Simulation summary

PBEsol+U predicts that SrCaTi2O6 (Fm-3m) has a unit cell volume of 474.7 Å³ and a number of atoms in the cell of 40. optB88-vdW gives triclinic Pd₂PtTeS₄Se (P1) a unit cell volume of 181.2 Å³ and a number of formula units Z of 1. PBEsol predicts that monoclinic Cd₆Se₄TeS (Cm) has a unit cell volume (Z = 2) of 686.1 Å³. LDA gives C40 VSi₂ a unit cell volume (Z = 3) of 110.3 Å³. PBEsol predicts that tetragonal MnNi₆Ga (P4/mmm) has a unit cell volume (Z = 1) of 86.83 Å³. PBE gives rhombohedral UHf₂Mo₂ (R3̄m) a unit cell volume (hexagonal axes) of 291.9 Å³ and a number of formula units Z of 3. PBEsol gives tetragonal PdPtNi₈ (P4/m) a unit cell volume (10 atoms) of 113.6 Å³ and a volume per atom of 11.36 Å³. r2SCAN gives tetragonal BeGeN₂ (P4₁2₁2) a unit cell volume (16 atoms) of 153.4 Å³ and a volume per atom of 9.590 Å³. MACE-MPA-0 (machine-learned potential) gives orthorhombic TaW₂Co₈Ni (Pmm2) a unit cell volume (12 atoms) of 142.2 Å³. r2SCAN gives MgCu2-type LaAl₂ a unit cell volume (24 atoms) of 537.6 Å³. PBE gives orthorhombic HfTaZr₂Si₄ (Pmmm) a unit cell volume (8 atoms) of 139.7 Å³ and a volume per atom of 17.46 Å³. r²SCAN+D3(BJ) predicts that orthorhombic OsOI₂ (Immm) has a unit cell volume of 197.6 Å³ and a number of formula units Z of 2. r2SCAN gives tetragonal ScRh₂Sb (I4/mmm) a unit cell volume of 131.5 Å³ and a number of formula units Z of 2. MACE-MPA-0 (machine-learned potential) predicts that monoclinic LuScTa₂O₈ (P2) has a unit cell volume (Z = 1) of 147.9 Å³. HSE03 predicts that orthorhombic CaNiIn₂ (Cmcm) has a unit cell volume (16 atoms) of 343.9 Å³. HSE06 gives monoclinic Rb₄Al₂InGa₃ (Cm) a unit cell volume (20 atoms) of 641.4 Å³.